Simulation summary

[r2SCAN] SmThN2 [No. 166]: volume of the unit cell (hexagonal axes) = 201.5 Å³, number of atoms in the cell = 12
[optB86b-vdW] SnPtO4 [No. 65]: conventional cell volume = 140.8 Å³, number of atoms in the cell = 12, volume per atom = 11.74 Å³
[r2SCAN] TiCoAl2 [P4/mmm]: unit-cell volume = 56.71 Å³, number of atoms in the cell = 4, volume per atom = 14.18 Å³
[rSCAN] ordered In0.5Ga0.5Se [No. 84]: unit cell volume (8 atoms) = 299.6 Å³, volume per atom = 37.45 Å³